DFT results

According to r2SCAN+rVV10, Mo$_{5}$P$_{3}$ (space group P6$_{3}$/m) has a density of 8.25 g/cm³, an energy above competing phases of 111 meV/atom, a cohesive energy of 5.52 eV/atom and a states at Fermi level of 0.60 per eV per atom.
According to r²SCAN, a neutral missing oxygen atom in SbB$_{4}$As$_{3}$O$_{16}$ (space group I$\bar{4}$) has a change of the net moment by a vacancy of 0.00 μB.